We ran r2SCAN+rVV10 on orthorhombic Sb (Pmma) and found that its convex hull distance ΔE_hull is 39 meV per atom, its atomization energy per atom is 2.76 eV/atom, its Fermi-level density of states is 0.33 per eV per atom, its Sommerfeld constant without mass enhancement is 0.78 mJ/(mol K²), its ρ_calc is 6.78 g cm⁻³ and its formation energy E_f calculated with spin–orbit coupling (SOC) is 0.040 eV/atom. Measurements on Sb (R-3m) find a Sommerfeld coefficient of 0.11 mJ/(mol K²) (low-temperature heat capacity). Measurements on Sb (amorphous, IV explosive) find a formation enthalpy of 2.54 kcal/mol (298 K). Measurements on Sb (rhombohedral, R-3m) find a cohesive energy of 63 kcal/mol (atomization enthalpy at 298 K) and a density of 6.7 g/cm³ (293 K).
We ran r²SCAN on monoclinic Pt4Ni3V2 (C2/m) and found that its convex hull distance ΔE_hull is 32 meV per atom, its atomization energy per atom is 5.53 eV/atom, its Fermi-level density of states is 0.84 per eV per atom, its Sommerfeld constant without mass enhancement is 17.82 mJ/(mol K²), its ρ_calc is 14.91 g cm⁻³ and its formation energy E_f calculated with spin–orbit coupling (SOC) is -0.408 eV/atom.
We ran r²SCAN on orthorhombic Ga2AuBaSi (Imm2) and found that its convex hull distance ΔE_hull is 57 meV per atom, its atomization energy per atom is 3.65 eV/atom, its Fermi-level density of states is 0.34 per eV per atom, its Sommerfeld constant without mass enhancement is 3.95 mJ/(mol K²), its ρ_calc is 7.64 g cm⁻³ and its formation energy E_f calculated with spin–orbit coupling (SOC) is -0.496 eV/atom.
We ran r²SCAN on rhombohedral Y8GeAs3Se4 (R-3m) and found that its convex hull distance ΔE_hull is 0.0 meV per atom, its atomization energy per atom is 5.38 eV/atom, its Fermi-level density of states is 0.30 per eV per atom, its Sommerfeld constant without mass enhancement is 11.4 mJ/(mol K²) and its ρ_calc is 5.61 g cm⁻³.
We ran r²SCAN on cubic Pt4GdLi (F-43m) and found that its convex hull distance ΔE_hull is 0.0 meV per atom, its atomization energy per atom is 5.65 eV/atom, its Fermi-level density of states is 0.75 per eV per atom, its Sommerfeld constant without mass enhancement is 10.62 mJ/(mol K²), its ρ_calc is 14.7 g cm⁻³ and its formation energy E_f calculated with spin–orbit coupling (SOC) is -0.910 eV/atom.
When tetragonal Rh4Ni2Sc2B (I4/mmm) is calculated with r²SCAN, the convex hull distance ΔE_hull is 0.0 meV per atom, the atomization energy per atom is 5.78 eV/atom, the Fermi-level density of states is 0.43 per eV per atom, the Sommerfeld constant without mass enhancement is 9.09 mJ/(mol K²) and the ρ_calc is 8.71 g cm⁻³.
We ran r2SCAN+rVV10 on monoclinic RhLa4Br5 (C2/m) and found that its convex hull distance ΔE_hull is 9 meV per atom, its atomization energy per atom is 4.78 eV/atom, its Fermi-level density of states is 0.13 per eV per atom, its Sommerfeld constant without mass enhancement is 3.0 mJ/(mol K²) and its ρ_calc is 5.68 g cm⁻³.
We ran r²SCAN on orthorhombic ScSi2 (Cmcm) and found that its convex hull distance ΔE_hull is 73 meV per atom, its atomization energy per atom is 4.96 eV/atom, its Fermi-level density of states is 0.35 per eV per atom, its Sommerfeld constant without mass enhancement is 2.46 mJ/(mol K²) and its ρ_calc is 3.32 g cm⁻³.